Eu2NH [R-3m]
functional: r²SCAN
mean imaginary part of the interband dielectric function from 800 to 2500 nm: 11

Au5Ga2SnPb [Cm]
functional: HSE06
V/N: 21 A^3/atom